Ag1 Au5 Cu1 (Imm2) / PET-OMat-S (machine-learned potential) (remark: doubtful: the cell and its end members may not have kept one structure) / alloy formation enthalpy from the Immm parent compounds Ag6Cu and Au6Cu: -24.23 meV per atom